Simulation summary

compound; space group; functional; remark; B/G; longitudinal sound velocity [km/s]; transverse acoustic velocity [km/s]; Debye-averaged speed of sound [km/s]; Debye temperature θ_D [K]; minimum lattice thermal conductivity [W/m·K]
V₅P₃N; P6₃/mcm; r2SCAN; metallic, and in good metals electrons carry most of the heat; 1.93; 7.63; 4.22; 4.71; 623; 1.8
Sr2Au3Sn; Pmm2; r2SCAN; metallic, and in good metals electrons carry most of the heat; 2.44; 3.01; 1.55; 1.74; 174; 0.38
CaFeRuP2; I-4m2; r2SCAN; metallic, and in good metals electrons carry most of the heat; 1.22; 6.03; 3.77; 4.16; 498; 1.2
iridium tetrafluoride; Fdd2; r2SCAN; -; 2.27; 3.10; 1.63; 1.83; 233; 0.65
BaBi₄O₆Cl₂; I4/mmm; r2SCAN+rVV10; -; 1.80; 3.47; 1.96; 2.18; 245; 0.59
Pb2MgWO6; Pnma; r2SCAN; -; 1.68; 4.39; 2.53; 2.81; 355; 0.95
C₈H₈AgF₃N₄O₃S; P-1; r2SCAN+rVV10; -; 2.33; 3.39; 1.77; 1.98; 272; 0.82
barium selenite; P2₁/m; r2SCAN; -; 1.90; 4.13; 2.30; 2.56; 294; 0.72
KLiSO4; P63; r2SCAN; -; 1.97; 5.27; 2.90; 3.23; 399; 1.1
YBiTe₃; P2₁/m; r2SCAN+rVV10; -; 1.83; 2.77; 1.56; 1.74; 157; 0.30
Ca2Au3Al4Ge2; Cmmm; r2SCAN; metallic, and in good metals electrons carry most of the heat; 2.29; 4.43; 2.32; 2.60; 284; 0.68
chromium niobate; Pbcn; r2SCAN+U; -; 2.16; 8.48; 4.54; 5.07; 687; 2.0
YTeI; Pmmn; r2SCAN+rVV10; -; 1.51; 2.86; 1.70; 1.88; 166; 0.31
Cs₃Ag₃Sb₂; R-3m; r2SCAN+rVV10; -; 2.57; 2.34; 1.18; 1.33; 119; 0.24
BaSm₂PtO₅; P4/mbm; r2SCAN; -; 2.31; 5.02; 2.63; 2.94; 358; 0.96
anti-Ruddlesden-Popper Sr₄P₂O; -; r2SCAN+rVV10; -; 1.48; 5.23; 3.12; 3.46; 347; 0.73